First-principles data

1. tetragonal Rb2CaEuBi2 [P-4m2]: r2SCAN+rVV10 cell volume V 261.1 Å³, number of atoms in the cell 6